With PBEsol, we obtain for marcasite FeS$_2$ (Pnnm) a maximum first-shell Fe–neighbour separation r$_{max}$ of 2.212 angstrom.